Simulation summary

Within GW (G0W0 from r²SCAN), germanium(II) fluoride (GeF2) in P2_12_12_1 is found to have a theoretical E_gap of 6.86 eV.